Crystal  Symmetry  Theory  Theoretical lowest direct bandgap [eV]
Rb2CuP  Cmcm, no. 63  HSE06  1.88
RbMgBr3  P63/mmc, no. 194  HSE06  5.23